Calculated properties

r2SCAN+U run on VCr2BaO6 in #36 finished: heat of formation = -2.60 eV/atom
vdW-DF3-opt1 run on LiMg5 in #189 finished: heat of formation = -0.03 eV/atom
r2SCAN run on Zn3Au2Cu9Pd2Sb2 in #139 finished: heat of formation = -0.12 eV/atom
r2SCAN+rVV10 run on Cd2SnGeP4 in I-4 finished: heat of formation = -0.16 eV/atom
rev-vdW-DF2 run on Au3Si in #221 finished: heat of formation = 0.18 eV/atom
WC run on Cu4Cd2S5Se in #156 (remark: doubtful: it includes the strain energy of another functional's geometry) finished: heat of formation = -0.21 eV/atom
r2SCAN run on Pt2Pd2NiTi in #26 finished: heat of formation = -0.56 eV/atom
r2SCAN run on Al6Tc in #63 finished: heat of formation = -0.28 eV/atom
LDA run on Sn2SSe2Te in #156 finished: heat of formation = -0.28 eV/atom
r2SCAN run on In4Ni3 in #12 finished: heat of formation = -0.13 eV/atom
r2SCAN run on IrNaRb3O6 in #167 finished: heat of formation = -1.27 eV/atom
r2SCAN run on Ga2Co3Pr in #191 finished: heat of formation = -0.24 eV/atom
r2SCAN+rVV10 run on SnRaO3 in #194 finished: heat of formation = -2.46 eV/atom
r2SCAN+rVV10 run on ScRhPdCd in F-43m finished: heat of formation = -0.73 eV/atom
PBEsol run on ZnPtIr2Ti2 in #12 finished: heat of formation = -0.78 eV/atom
PBE run on Bi2Ge3O9 in #176 finished: heat of formation = -1.50 eV/atom
SevenNet-0 (machine-learned potential) run on Zr2CB in #51 finished: heat of formation = -0.57 eV/atom
r2SCAN run on TaTiB3 in #63 finished: heat of formation = -1.01 eV/atom
r2SCAN run on Ga4La5 in #12 finished: heat of formation = -0.60 eV/atom
r2SCAN+U run on BaSr2Fe2O6 in I4/mmm finished: heat of formation = -2.50 eV/atom
r2SCAN run on NbTi2Zr in #191 finished: heat of formation = 0.11 eV/atom
r2SCAN+U+rVV10 run on Ag3WBr2Cl6 in C2/m finished: heat of formation = -0.71 eV/atom
r2SCAN run on BiRb3O3 in #198 finished: heat of formation = -1.47 eV/atom
r2SCAN run on Nowotny chimney-ladder Tc4Si7 finished: heat of formation = -0.56 eV/atom
PET-OMAD-S (machine-learned potential) run on MoTi3 in #65 finished: heat of formation = -0.03 eV/atom
r2SCAN+U+rVV10 run on FeBr2·4H2O in P21/c finished: heat of formation = -1.06 eV/atom
r2SCAN+rVV10 run on NiSrGe3 in #107 (remark: doubtful: it includes the strain energy of another functional's geometry) finished: heat of formation = -0.49 eV/atom
r2SCAN run on CoTbB in #129 finished: heat of formation = -0.47 eV/atom
vdW-DF2 run on HfHgO3 in #167 finished: heat of formation = -2.48 eV/atom
r2SCAN run on CuNi4Sc in #216 finished: heat of formation = -0.27 eV/atom
r2SCAN run on Al2Cu2Zr in #129 finished: heat of formation = -0.37 eV/atom
r2SCAN run on MoB3As5 in P3m1 finished: heat of formation = -0.12 eV/atom